DFT results

Compound & Space group & Case & Theory & Remark & Result & measured \\
\hline
Na2Zn(SeO4)2·2H2O & P-1 & - & DFT (r2SCAN) & - & field gradient Vzz (Na) -0.86 ×10²¹ V/m²; field gradient's asymmetry (Na) 0.57; quadrupole coupling size (Na) 2.16 MHz; highest NQR line (Na) 1.14 MHz; field gradient Vzz (Zn) -4.86 ×10²¹ V/m²; field gradient's asymmetry (Zn) 0.47 & - \\
monoclinic Sr2ZnWO6 & - & Zn-site Li, at the chemical potential limit most favorable to the defect & r2SCAN with HSE06 band edges & The perfect crystal gains by a distortion that a defect or a carrier set off in another calculation, so it is probably unstable at 0 K, and these numbers are for the undistorted form & formation energy with Fermi level at valence band top (charge -1) 1.90 eV & - \\
TaMoTe4 & Pmn21 & - & r2SCAN+rVV10 & - & net moment 0.00 μB/atom & - \\
Sn2Se3S & C2 & - & hybrid DFT (HSE06) & - & computed band gap 2.15 eV & - \\
Ba2Sc2Bi2P & I4/mmm & - & r2SCAN+rVV10 & - & bulk modulus 44 GPa & - \\
TiTa2Si6 & C222 & - & DFT (r2SCAN) & - & bulk modulus 182 GPa & - \\
Rb4PdP2Se8 & P-1 & - & r2SCAN+rVV10 shifted to the HSE06 gap & - & computed onset above band gap 0.22 eV; onset of direct absorption at 10 per μm 3.28 eV; direct absorption at 589 nm 0.00 per μm; efficiency of an ideal solar cell 0.5 μm thick by direct absorption 11.7 % & - \\
Ba4ZnIr3O12 & R-3m & - & hybrid DFT (HSE06) & - & sizes of the largest moments within atomic spheres (Ir) 0.92 μB; sizes of the largest moments within atomic spheres (O) 0.19 μB & - \\
Sr7H12Br2 & P-6 & - & DFT (r2SCAN) & - & mean phonon frequency (Sr) 118 cm-1; mean phonon frequency (H) 806 cm-1; mean phonon frequency (Br) 103 cm-1 & - \\
Gd(SeO4)F & Pnma & - & DFT (r2SCAN) & - & nearest neighbours (Se–O) 1.62 Å; nearest neighbours (Gd–F) 2.23 Å & - \\
C2H8N4O3 & P21/c & - & r2SCAN+rVV10 & - & computed band gap 5.77 eV & - \\
BeI2 & Pna21 & - & DFT (r2SCAN) & - & bulk modulus 2 GPa & - \\
Ta2W3 & I4/mmm & - & DFT (r2SCAN) & - & density of states within about 0.2 eV of the Fermi level 0.501 states/eV per atom; shear modulus (Hill average) 106.6 GPa; Young's modulus (Hill average) 282.7 GPa; elastic constant C11 450.8 GPa; elastic constant C12 178.2 GPa; elastic constant C13 186.0 GPa & Ta0.4W0.6 (alloy, Im-3m): Young's modulus 290 GPa (polycrystal, powder metallurgy, read from smoothed curve) \\
AgMg2InSe4 & I-42m & Sm on Ag's site, in the growth that favours it most & r2SCAN+rVV10 with HSE06 band edges & further charges may be stable & formation energy with Fermi level in mid gap 1.97 eV & - \\
CrNiP & Pnma & (210) surface, outermost layer P, subsurface Cr & DFT (r2SCAN) & - & moment within spheres of topmost atoms (Cr) 3.12 μB & - \\
Ga2Al4O9 & P-3c1 & - & DFT (r2SCAN) & - & elongation of the equilibrium shape 1; flatness of the equilibrium shape 1.17; share of the equilibrium shape on its main form of face 36 %; mean surface energy of the equilibrium shape 1.80 J/m²; formation energy of a 5 nm particle -2.760 eV per atom; sphericity of the equilibrium shape 0.941 & - \\